DFT results

According to DFT (r2SCAN), InZnTi₂ (space group P4/mmm, no. 123) has a closest Ti–Ti contact distance of 2.85 Å and a Zn–In nearest-neighbor distance of 2.85 Å.
According to DFT (r2SCAN), Zr₃Mg₃N (space group Fd-3m, no. 227) has a Zr–N nearest-neighbor distance of 2.35 Å and a closest Mg–Mg contact distance of 2.78 Å.
At the DFT (r2SCAN) level, Ta₂Hf (space group P6₃/mmc, no. 194) shows a closest Ta–Ta contact distance of 2.70 Å and a Hf–Ta nearest-neighbor distance of 3.19 Å.
At the DFT (r2SCAN) level, Ag2TeS3 (space group C2/c) shows a Te–S nearest-neighbor distance of 2.42 Å and an Ag–S nearest-neighbor distance of 2.75 Å.
At the r²SCAN+rVV10 level, Ba4AsSe2I (space group P2/m) shows a Ba–Se nearest-neighbor distance of 3.24 Å, a Ba–As nearest-neighbor distance of 3.28 Å and a Ba–I nearest-neighbor distance of 3.47 Å.
At the r²SCAN+rVV10 level, K4BaBr6 (space group Cmcm) shows a K–Br nearest-neighbor distance of 3.14 Å and a Ba–Br nearest-neighbor distance of 3.18 Å.
At the DFT (r2SCAN) level, Ag2HfTeO6 (space group R3) shows a Te–O nearest-neighbor distance of 1.93 Å, a Hf–O nearest-neighbor distance of 2.06 Å and an Ag–O nearest-neighbor distance of 2.39 Å.
According to DFT (r2SCAN), Ni3RhS6 (space group R3) has a Ni–S nearest-neighbor distance of 2.28 Å and a Rh–S nearest-neighbor distance of 2.33 Å.
At the DFT (r2SCAN) level, CuLiNa₂O₂ (space group P4₂/mnm, no. 136) shows a Cu–O nearest-neighbor distance of 1.79 Å, a Li–O nearest-neighbor distance of 1.79 Å and a Na–O nearest-neighbor distance of 2.39 Å.
At the r²SCAN+U level, Nb₂PuBa₃O₉ (space group P-3m1, no. 164) shows a Nb–O nearest-neighbor distance of 1.97 Å, a Pu–O nearest-neighbor distance of 2.29 Å and a Ba–O nearest-neighbor distance of 2.91 Å.
According to DFT (r2SCAN), Co₄Nb₂P₃ (space group P-62m, no. 189) has a Co–P nearest-neighbor distance of 2.07 Å and a Nb–P nearest-neighbor distance of 2.43 Å.
At the r²SCAN+rVV10 level, Zn₂Ba₃Sb₄ (space group C2/m, no. 12) shows a Zn–Sb nearest-neighbor distance of 2.77 Å and a Ba–Sb nearest-neighbor distance of 3.38 Å.
According to r²SCAN+U, Fe4OF7 (space group Cc) has a Fe–O nearest-neighbor distance of 1.80 Å and a Fe–F nearest-neighbor distance of 1.97 Å.
According to DFT (r2SCAN), In₅La₄Ba (space group P4/mmm, no. 123) has a La–In nearest-neighbor distance of 3.38 Å and a Ba–In nearest-neighbor distance of 3.70 Å.
According to r²SCAN+rVV10, NpSc₃Cs₄Se₈ (space group R-3m, no. 166) has a Sc–Se nearest-neighbor distance of 2.76 Å, a Np–Se nearest-neighbor distance of 2.90 Å and a Cs–Se nearest-neighbor distance of 3.46 Å.
According to DFT (r2SCAN), AuPuF6 (space group P-1) has an Au–F nearest-neighbor distance of 2.08 Å and a Pu–F nearest-neighbor distance of 2.25 Å.
According to DFT (r2SCAN), NiCu₂F₅ (space group Cmcm, no. 63) has a Ni–F nearest-neighbor distance of 1.94 Å and a Cu–F nearest-neighbor distance of 1.99 Å.
At the DFT (r2SCAN) level, Ir₉CoTi₂ (space group P4/mmm, no. 123) shows a Co–Ir nearest-neighbor distance of 2.68 Å, a closest Ir–Ir contact distance of 2.68 Å and a Ti–Ir nearest-neighbor distance of 2.71 Å.
At the DFT (r2SCAN) level, SrInGe (space group P63/mmc) shows an In–Ge nearest-neighbor distance of 2.73 Å, a Sr–In nearest-neighbor distance of 3.28 Å and a Sr–Ge nearest-neighbor distance of 3.30 Å.
According to DFT (r2SCAN), In₁₂ScY₃ (space group P4/mmm, no. 123) has a closest In–In contact distance of 3.17 Å, a Sc–In nearest-neighbor distance of 3.17 Å and an Y–In nearest-neighbor distance of 3.24 Å.
According to r²SCAN+rVV10, YTl₂KCl₆ (space group P2₁/c, no. 14) has an Y–Cl nearest-neighbor distance of 2.63 Å, a K–Cl nearest-neighbor distance of 3.02 Å and a Tl–Cl nearest-neighbor distance of 3.09 Å.
According to DFT (r2SCAN), ordered Rb₀.₅Li₀.₅OsO₄ (space group C2/m, no. 12) has an Os–O nearest-neighbor distance of 1.73 Å, a Li–O nearest-neighbor distance of 2.04 Å and a Rb–O nearest-neighbor distance of 2.92 Å.
At the DFT (r2SCAN) level, Ga₉Co₂La₃ (space group Immm, no. 71) shows a Co–Ga nearest-neighbor distance of 2.53 Å, a closest Ga–Ga contact distance of 2.57 Å, a La–Co nearest-neighbor distance of 3.09 Å and a La–Ga nearest-neighbor distance of 3.12 Å.
According to DFT (r2SCAN), RhEuSi₃ (space group I4mm, no. 107) has a Rh–Si nearest-neighbor distance of 2.36 Å and a Eu–Si nearest-neighbor distance of 3.09 Å.